* Fe<sub>2</sub>Co<sub>3</sub> (I4/mmm): r2SCAN+DMFT at 600 K with a fixed double counting relative DMFT spectral weight of the magnetic ions at the poorer gap edge (taken as 0 for no gap or a gap set by a wide band) 0.00 %
* LaMn<sub>2</sub>Si<sub>2</sub> (I4/mmm), double counting: fixed, kelvin: 600: r2SCAN+DMFT at 600 K with a fixed double counting relative DMFT spectral weight of the magnetic ions at the poorer gap edge (taken as 0 for no gap or a gap set by a wide band) 0.00 %